Simulation summary

- As1 S6 Sc5 (P1): DFT (r2SCAN) volume of the unit cell (Z = 1) 255.7 Å³
- Li1 Mn1 O1 S1 (P3m1): PET-OMat-S (machine-learned potential) volume of the unit cell 51.94 Å³, number of atoms in the cell 4
- Cs1 O4 Te1 (I4₁/amd): DFT-PBEsol volume of the unit cell (Z = 4) 520.1 Å³
- B1 V1 W1 (Pnma): DFT (r2SCAN) volume of the unit cell 134.5 Å³, number of atoms in the cell 12, volume per atom 11.21 Å³
- Ag1 Co2 Li1 O4 (C2/m): RPBE volume of the unit cell 162.1 Å³, number of formula units Z 2
- Cs1 Se1 Tl1 (P4/nmm): optB88-vdW volume of the unit cell 232.5 Å³, number of atoms in the cell 6
- At2 Cd1 (Fdd2): DFT-PBEsol volume of the unit cell 1031 Å³, number of formula units Z 8
- Mo1 Ni7 (P-6m2): hybrid DFT (HSE06) volume of the unit cell (8 atoms) 87.70 Å³, volume per atom 10.96 Å³
- Ga1 K1 O4 Sn1 (C2/m): DFT (r2SCAN) volume of the unit cell (Z = 4) 414.4 Å³, volume per atom 14.80 Å³
- Co1 Ni14 V1 (Amm2): DFT (r2SCAN) volume of the unit cell (Z = 2) 341.1 Å³, volume per atom 10.66 Å³
- Ti2ZnSn (I-4m2): DFT-PBEsol volume of the unit cell (Z = 2) 135.8 Å³
- Ca3 Ga4 O9 (Cmm2): hybrid DFT (HSE06) volume of the unit cell 1288 Å³, number of atoms in the cell 96
- Ca1 Sn6 Sr1 (Fm-3m): DFT (r2SCAN) volume of the unit cell (32 atoms) 879.0 Å³
- Pb1 S2 Sn1 (P-1): DFT (LDA) volume of the unit cell (16 atoms) 378.4 Å³
- Ti3TaC3 (Cmcm): MACE-MPA-0 (machine-learned potential) volume of the unit cell (28 atoms) 325.8 Å³
- In3 N6 Sc2 Y1 (C2/m): DFT-PBEsol volume of the unit cell (24 atoms) 297.9 Å³
- C5Si (P3m1): DFT-PBEsol volume of the unit cell 43.20 Å³, number of atoms in the cell 6
- trinickel aluminide (Ni₃Al) (Fm-3m): DFT (r2SCAN) volume of the unit cell 176.0 Å³, number of formula units Z 4
- Hf1 O4 W1 (P4/mmm): DFT-PBEsol volume of the unit cell (6 atoms) 61.00 Å³, volume per atom 10.17 Å³
- TiFeSi (Pnma): DFT (r2SCAN) volume of the unit cell 160.8 Å³, number of atoms in the cell 12
- Au1 Ca1 Ga1 (Pnma): DFT-PBEsol volume of the unit cell 248.5 Å³, number of formula units Z 4
- Au3 Zr1 (Pmmn): DFT (r2SCAN) volume of the unit cell (8 atoms) 146.1 Å³
- F2 N1 P1 (Cmc2₁): r2SCAN+D4 volume of the unit cell 215.5 Å³, number of atoms in the cell 16, volume per atom 13.47 Å³
- Ta3MoC4 (Pm-3m): AM05 volume of the unit cell 85.83 Å³, number of atoms in the cell 8
- C15 CaRh₂: DFT-PBEsol volume of the unit cell (Z = 8) 412.7 Å³, volume per atom 17.20 Å³
- In4As2NP (Cm): PET-MAD-S 1.6 (machine-learned potential) volume of the unit cell 385.1 Å³, number of formula units Z 2
- Os2Sn3 (Pbcn): DFT (r2SCAN) volume of the unit cell (Z = 8) 770.8 Å³
- Mg1 Pb4 Se3 Te2 (Cm): DFT-PBE volume of the unit cell (20 atoms) 612.9 Å³
- As1 Ba2 Lu1 O6 (Fm-3m): SevenNet-l3i5+D3(BJ) (machine-learned potential) volume of the unit cell 539.0 Å³, number of atoms in the cell 40
- In2Ga3P5 (R3m): PET-OMat-S (machine-learned potential) volume of the unit cell (hexagonal axes) 692.2 Å³, number of formula units Z 3
- Ba1 O3 Sn2 (C2/c): DFT-PBEsol volume of the unit cell (Z = 4) 486.9 Å³
- In1 Zn1 (I4₁/amd): hybrid DFT (HSE06) volume of the unit cell (Z = 4) 166.1 Å³